{"compound": "Mg2V3O8", "space_group": "P63mc", "method": "r²SCAN+U", "total magnetic moment per atom [μB per atom]": 0.23}
{"compound": "Fe2CoNi4", "space_group": "Imm2", "method": "GAM", "total magnetic moment per atom [μB per atom]": 1.43}